First-principles data

| formula | symmetry | method | result |
|---|---|---|---|
| tetragonal Y₂CuAg | P4/mmm | r²SCAN | conventional cell volume 89.56 Å³; number of formula units Z 1; volume per atom 22.39 Å³ |
| C24H32I6N4Pb | P-1 | r²SCAN+rVV10 | volume of the conventional unit cell (67 atoms) 802.7 Å³ |
| Cu2Au | I4/mmm | r²SCAN | volume of the unit cell 81.12 Å³; number of atoms in the cell 6 |
| orthorhombic Zr₂TiVSi₄ | Pmm2 | r²SCAN | unit cell volume (8 atoms) 130.0 Å³ |
| tetragonal Cs₂TlVSe₄ | I4̄2m | GGA-PBEsol | volume of the unit cell 543.6 Å³; number of atoms in the cell 16; volume per atom 33.98 Å³ |
| Ru5Ni | P-6m2 | PET-OMat-S (machine-learned potential) | cell volume V (Z = 1) 80.24 Å³ |
| triclinic Pt₄SeS₅Te₂ | P1 | r²SCAN+D3(BJ) | unit-cell volume 241.3 Å³; number of formula units Z 1 |
| cubic MgPdPtSb | F4̄3m | r²SCAN+rVV10 | volume of the unit cell (Z = 4) 271.5 Å³ |
| tetragonal Ba₂SrNAs | P4/mmm | GGA-PBEsol | unit cell volume 145.0 Å³; number of atoms in the cell 5 |
| orthorhombic Fr₂ScTe₃ | Cmcm | r²SCAN+rVV10 | volume of the conventional unit cell (Z = 4) 1065 Å³ |
| tetragonal CrB | - | r²SCAN | cell volume V (Z = 8) 131.8 Å³ |
| cubic HfTiZn₂ | Fm3̄m | LDA | volume of the conventional unit cell 248.9 Å³; number of formula units Z 4 |
| tetragonal NiAgIr₂ | P4/mmm | r²SCAN | unit cell volume (4 atoms) 56.07 Å³; volume per atom 14.02 Å³ |
| monoclinic Sr₄In₄AsP₃ | Pm | GGA-PBEsol | conventional cell volume 326.3 Å³; number of formula units Z 1 |
| tetragonal Rh₅AgSn₂ | I4₁/amd | r²SCAN | volume of the unit cell (32 atoms) 497.3 Å³ |
| tetragonal Al₃BiTe₂ | I4/mmm | LAK | volume of the unit cell 315.9 Å³; number of formula units Z 2 |